Task: estimate the r2SCAN result for CeAg8Se6 (space group R-3, no. 148).
Answer: selenium 4p band centre (filled states only, valence band top at zero) -2.34 eV

Task: estimate the r2SCAN+rVV10 result for Rb2NaUTe4 (space group P2/m, no. 10).
Answer: tellurium 5s band centre (filled states only, valence band top at zero) -9.83 eV, per-atom electron population of the occupied Te(5p) states 4.7 and tellurium 5p band centre (filled states only, valence band top at zero) -1.39 eV